Calculated properties

Task: estimate the r2SCAN result for tetragonal MoPt₂Au in P4/mmm, No. 123.
Answer: E above hull 51 meV per atom, crystal binding energy relative to isolated atoms 5.34 eV/atom, N(EF) 0.64 per eV per atom, bare linear specific-heat coefficient γb 6.08 mJ/(mol K²), calculated density 17.95 g/cm³ and ΔEf with SOC -0.230 eV/atom